DFT results

Q: What does DFT (r2SCAN) give for cubic Ni (space group Fm-3m, no. 225)?
A: The unit cell volume is 42.10 Å³ and the number of atoms in the cell is 4.

Task: estimate the DFT (r2SCAN) result for hexagonal InZrCu2 (space group P6_3/mmc, no. 194).
Answer: unit cell volume 133.5 Å³, number of formula units Z 2 and volume per atom 16.69 Å³

Task: estimate the DFT (r2SCAN) result for monoclinic Cu3Ca4Si3 (space group P2_1/m, no. 11).
Answer: unit cell volume (20 atoms) 435.6 Å³ and volume per atom 21.78 Å³

Task: estimate the DFT (r2SCAN) result for tetragonal AgY5Se8 (space group I-4, no. 82).
Answer: unit cell volume (Z = 2) 663.2 Å³

Task: estimate the DFT-LDA result for orthorhombic GaInAg2Te4 (space group Aem2, no. 39).
Answer: unit cell volume 979.9 Å³ and number of formula units Z 4

Q: What does DFT (PBEsol) give for rhombohedral Sc4C2TeSe (space group R3m, no. 160)?
A: The unit cell volume (hexagonal axes) is 1041 Å³, the number of formula units Z is 6 and the volume per atom is 21.68 Å³.

Q: What does DFT (PBEsol) give for hexagonal SrO (space group P6_3/mmc, no. 194)?
A: The volume of the unit cell is 66.60 Å³ and the number of atoms in the cell is 4.

Task: estimate the DFT (PBEsol) result for Sr2CuWO6 (space group I4/m).
Answer: volume of the conventional unit cell 246.2 Å³ and number of atoms in the cell 20

Task: estimate the DFT (r2SCAN) result for tetragonal ZnSrAsF (space group P4/nmm, no. 129).
Answer: cell volume (8 atoms) 153.3 Å³ and volume per atom 19.16 Å³

Task: estimate the r2SCAN+rVV10 result for tetragonal In3Sc9N2 (space group P4/mmm, no. 123).
Answer: conventional cell volume 267.1 Å³ and number of formula units Z 1

Q: What does PET-MAD-S 1.6 (machine-learned potential) give for KTaO3 (space group Pm-3m)?
A: The volume of the unit cell is 63.72 Å³ and the number of atoms in the cell is 5.

Q: What does DFT (PBEsol) give for monoclinic ThAgLiCs2O4 (space group Cm, no. 8)?
A: The unit cell volume (Z = 2) is 334.0 Å³.

Task: estimate the optB88-vdW result for Hf2TiS3Se3 (space group P3m1).
Answer: unit cell volume 204.6 Å³ and number of atoms in the cell 9

Q: What does DFT (PBE) give for trigonal AlBaSiH (space group P3m1, no. 156)?
A: The volume of the conventional unit cell is 84.59 Å³ and the number of atoms in the cell is 4.

Task: estimate the PET-OMAD-S (machine-learned potential) result for hexagonal GaInO3.
Answer: unit cell volume (Z = 2) 115.8 Å³

Task: estimate the DFT (r2SCAN) result for trigonal CuPtLaCa (space group P3m1, no. 156).
Answer: unit-cell volume (Z = 1) 100.7 Å³